Simulation summary

| Crystal | Symmetry | System | Theory | Remark | Result | expt. |
|---|---|---|---|---|---|---|
| Sr2MnPt4Ge3 | No. 115 | - | r²SCAN | - | energy above hull 42 meV/atom; cohesive energy 4.96 eV/atom; states at Fermi level 0.42 per eV per atom; unenhanced Sommerfeld coefficient 9.9 mJ/(mol K²); density 10.34 g/cm³; formation energy with spin-orbit coupling -0.815 eV/atom | - |
| Mn6Co5Ga | No. 65 | - | r²SCAN | - | energy above hull 26 meV/atom; cohesive energy 4.01 eV/atom; states at Fermi level 0.39 per eV per atom; unenhanced Sommerfeld coefficient 11.2 mJ/(mol K²); density 7.82 g/cm³ | - |
| zinc selenide (ZnSe) | No. 225 | - | r²SCAN | - | energy above hull 319 meV/atom; cohesive energy 2.53 eV/atom; states at Fermi level 0.23 per eV per atom; unenhanced Sommerfeld coefficient 1.08 mJ/(mol K²); density 6.38 g/cm³ | ZnSe (F-43m): cohesive energy = 2.58 eV per atom; ZnSe (zincblende, F-43m): density = 5.27 g/cm³ |
| Ni2PtS6 | No. 12 | - | r2SCAN+rVV10 | - | vibrational entropy (50 K) 14.4 J/(mol K); vibrational entropy (100 K) 51.3 J/(mol K); vibrational entropy (200 K) 139.5 J/(mol K); vibrational entropy (298 K) 212.4 J/(mol K); vibrational entropy (600 K) 357.3 J/(mol K); vibrational entropy (1000 K) 469.8 J/(mol K) | - |
| Y2MgPt4Ga3 | No. 115 | - | r²SCAN | - | energy above hull 47 meV/atom; cohesive energy 5.15 eV/atom; states at Fermi level 0.40 per eV per atom; unenhanced Sommerfeld coefficient 9.3 mJ/(mol K²); density 10.67 g/cm³; formation energy with spin-orbit coupling -1.016 eV/atom | - |
| Ta2Nb10InSn3 | No. 47 | - | r²SCAN | - | energy above hull 33 meV/atom; cohesive energy 5.93 eV/atom; states at Fermi level 1.30 per eV per atom; unenhanced Sommerfeld coefficient 49.1 mJ/(mol K²); density 9.80 g/cm³; formation energy with spin-orbit coupling -0.160 eV/atom | - |
| Li4Ba3SrP4 | C2/m | - | PBEsol | - | heat capacity at constant pressure at 300 K 276.1 J/(mol K); entropy at 298.15 K 384.2 J/(mol K) | - |
| Sc6VTe2 | No. 189 | - | r²SCAN | - | energy above hull 1 meV/atom; cohesive energy 4.33 eV/atom; states at Fermi level 0.57 per eV per atom; unenhanced Sommerfeld coefficient 12.06 mJ/(mol K²); density 4.64 g/cm³; formation energy with spin-orbit coupling -0.614 eV/atom | - |
| Pt2NiCo3 | No. 12 | - | PBEsol+DMFT | - | electronic heat capacity coefficient γ 146.40 mJ/(mol K²) | - |
| Rh3Sn2 | No. 164 | - | r2SCAN, harmonic | - | ratio of the lowest phonon gap's upper edge to its lower (1 if there is no gap) by r2SCAN 1; zero-point energy by r2SCAN 28.5 meV per atom; vibrational entropy at 298 K by r2SCAN 176.0 J/(mol K) | - |
| La2ScZn3Ga4 | No. 115 | - | r²SCAN | - | energy above hull 75 meV/atom; cohesive energy 3.34 eV/atom; states at Fermi level 0.32 per eV per atom; unenhanced Sommerfeld coefficient 7.6 mJ/(mol K²); density 6.41 g/cm³ | - |
| ZnBeS2 | No. 31 | - | r²SCAN | - | vibrational entropy (50 K) 6.0 J/(mol K); vibrational entropy (100 K) 22.0 J/(mol K); vibrational entropy (200 K) 58.0 J/(mol K); vibrational entropy (298 K) 88.0 J/(mol K); vibrational entropy (600 K) 150.4 J/(mol K); vibrational entropy (1000 K) 199.6 J/(mol K) | - |
| CoIrF6 | R-3 | - | r2SCAN+U | - | isochoric heat capacity (50 K) 31.2 J/(mol K); isochoric heat capacity (100 K) 78.4 J/(mol K); isochoric heat capacity (200 K) 136.8 J/(mol K); isochoric heat capacity (298 K) 163.2 J/(mol K); isochoric heat capacity (600 K) 188.8 J/(mol K); isochoric heat capacity (1000 K) 195.2 J/(mol K) | - |
| Ca2Ir4PtB4 | No. 69 | - | r²SCAN | - | energy above hull 9 meV/atom; cohesive energy 6.47 eV/atom; states at Fermi level 0.08 per eV per atom; unenhanced Sommerfeld coefficient 2.2 mJ/(mol K²); density 11.76 g/cm³; formation energy with spin-orbit coupling -0.714 eV/atom | - |
| Na19Sm13Bi8O40 | No. 1 | - | r2SCAN+rVV10, quasi-harmonic to first order, at constant pressure, with the electrons' part, if any | - | heat capacity at constant pressure at 300 K by r2SCAN 1720 J/(mol K) | - |
| CaVF4 | No. 109 | - | r2SCAN+U | - | isochoric heat capacity (50 K) 23.4 J/(mol K); isochoric heat capacity (100 K) 61.8 J/(mol K); isochoric heat capacity (200 K) 109.2 J/(mol K); isochoric heat capacity (298 K) 128.4 J/(mol K); isochoric heat capacity (600 K) 144.0 J/(mol K); isochoric heat capacity (1000 K) 147.6 J/(mol K) | - |
| Hf2CrNi | No. 123 | - | PBEsol+DMFT | - | electronic heat capacity coefficient γ 19.836 mJ/(mol K²) | - |
| CsTmZnSe3 | No. 63 | - | r2SCAN+rVV10 | - | isochoric heat capacity (50 K) 67.8 J/(mol K); isochoric heat capacity (100 K) 114.0 J/(mol K); isochoric heat capacity (200 K) 138.6 J/(mol K); isochoric heat capacity (298 K) 144.6 J/(mol K); isochoric heat capacity (600 K) 148.2 J/(mol K); isochoric heat capacity (1000 K) 149.4 J/(mol K) | - |
| V2SSeTe2 | No. 160 | at the lattice parameters of Zr2SSeTe2 | PBEsol+DMFT | - | electronic heat capacity coefficient γ 49.842 mJ/(mol K²) | - |
| LaRhBN | No. 129 | (001) facet, film 7.5 angstroms in thickness | PBEsol+DMFT | - | electronic heat capacity coefficient γ 2.600 mJ/(mol K²) | - |
| Y2Fe3CoGe4 | No. 115 | double counting: fixed, bands: r2scan, kelvin: 600 | r2SCAN+DMFT at 600 K with a fixed double counting | - | magnetic ions' share of the states at the poorer edge of the gap by DMFT, taken as 0 if there is no gap or a wide band sets it 0.00 %; electronic heat capacity coefficient by DMFT 75 mJ/(mol K²) | - |
| NaPb2AcSe4 | No. 139 | - | r2SCAN+rVV10 | - | isochoric heat capacity (50 K) 112.0 J/(mol K); isochoric heat capacity (100 K) 167.2 J/(mol K); isochoric heat capacity (200 K) 190.4 J/(mol K); isochoric heat capacity (298 K) 195.2 J/(mol K); isochoric heat capacity (600 K) 198.4 J/(mol K); isochoric heat capacity (1000 K) 199.2 J/(mol K) | - |
| RbEr(SeO3)Cl2 | No. 14 | - | r²SCAN | - | isochoric heat capacity (50 K) 65.6 J/(mol K); isochoric heat capacity (100 K) 111.2 J/(mol K); isochoric heat capacity (200 K) 150.4 J/(mol K); isochoric heat capacity (298 K) 168.8 J/(mol K); isochoric heat capacity (600 K) 189.6 J/(mol K); isochoric heat capacity (1000 K) 195.2 J/(mol K) | - |
| melt-quenched amorphous B0.52Si0.35Ca0.13O1.61 | - | - | r2SCAN+rVV10 | a learned potential made the glass; the cells have voids | vibrational entropy at 300 K 1.73 k_B per atom; zero-point energy 113 meV/atom | - |
| NbRhSb | No. 216 | (110) facet, film 10.9 angstroms in thickness | PBEsol+DMFT | - | electronic heat capacity coefficient γ 9.072 mJ/(mol K²) | - |
| ZnGa2Al | P4/mmm | - | r²SCAN | - | energy above hull 101 meV/atom; cohesive energy 2.58 eV/atom; states at Fermi level 0.34 per eV per atom; unenhanced Sommerfeld coefficient 3.24 mJ/(mol K²); density 5.93 g/cm³ | - |
| BaPdSn | No. 14 | - | ab initio molecular dynamics (r2SCAN, at a learned potential's melting point) | - | heat of fusion by ab initio dynamics 60.9 kJ/mol; change of volume on melting 5.9 %; volume of the crystal at the calculated melting point, by ab initio dynamics 31.08 Å³ per atom; density of the melt at the calculated melting point, by ab initio dynamics 6.10 g/cm³; mean diffusion coefficient of the melt's atoms at the calculated melting point, by ab initio dynamics 1.0 10⁻⁵ cm²/s; density of states at the Fermi level of the melt at the calculated melting point, by ab initio dynamics 0.51 per eV and atom | - |
| Pd5AgAs | No. 123 | - | r²SCAN | - | energy above hull 24 meV/atom; cohesive energy 3.97 eV/atom; states at Fermi level 0.36 per eV per atom; unenhanced Sommerfeld coefficient 5.88 mJ/(mol K²); density 10.6 g/cm³ | - |
| LaScTe3 | Pnma | - | r2SCAN+rVV10 | - | vibrational entropy (50 K) 38.0 J/(mol K); vibrational entropy (100 K) 94.0 J/(mol K); vibrational entropy (200 K) 169.5 J/(mol K); vibrational entropy (298 K) 217.0 J/(mol K); vibrational entropy (600 K) 303.0 J/(mol K); vibrational entropy (1000 K) 366.5 J/(mol K) | - |
| Sr2Bi2O2Se3 | No. 12 | - | a learned potential, harmonic, at constant volume, on a structure that the potential relaxed and DFT didn't | - | harmonic heat capacity at 298 K by a learned potential 207.0 J/(mol K) | - |
| Ti5Ru6Ga | No. 71 | - | r²SCAN | - | energy above hull 0.0 meV/atom; cohesive energy 6.14 eV/atom; states at Fermi level 0.24 per eV per atom; unenhanced Sommerfeld coefficient 6.8 mJ/(mol K²); density 8.90 g/cm³ | - |
| D022 WNi3 | - | - | r²SCAN | - | energy above hull 28 meV/atom; cohesive energy 5.52 eV/atom; states at Fermi level 0.68 per eV per atom; unenhanced Sommerfeld coefficient 6.40 mJ/(mol K²); density 12.9 g/cm³; formation energy with spin-orbit coupling -0.035 eV/atom | - |